Crystal  Symmetry  Functional  Result
Li9Fe6Cr(PO4)8  Pm  r2SCAN+U  conventional cell volume 571.8 Å³; number of atoms in the cell 56
monoclinic AlF3·3H2O  Pc, No. 7  r2SCAN+rVV10  conventional cell volume (26 atoms) 210.3 Å³